Calculated properties

crystal; space group; functional; result
Li2UF8; I4/mmm; r2SCAN; volume of the unit cell (Z = 2) 269.9 Å³
NaGaS2; I-42d; vdW-DF3-opt2; "unit-cell volume 362.6 Å³; number of formula units Z 4"
Sr2TiSnO6; P4/mmm; PBE; volume of the unit cell (10 atoms) 132.0 Å³
Co2TiSi; Fm-3m; AM05; cell volume V (16 atoms) 182.6 Å³